Simulation summary

formula; space group; theory; result
Lu2PRu; Amm2; DFT-LDA; "unit cell volume (8 atoms) 147.3 Å³; volume per atom 18.41 Å³"
Cs2LiO4V; Cmc2_1; r2SCAN meta-GGA; unit cell volume (32 atoms) 605.4 Å³
In3AlP3Sb; Pm; PET-OMAD-S (machine-learned potential); unit cell volume (8 atoms) 209.0 Å³
Cu3HfS4; P-43m; r2SCAN+SOC; "unit cell volume 169.1 Å³; number of atoms in the cell 8; volume per atom 21.13 Å³"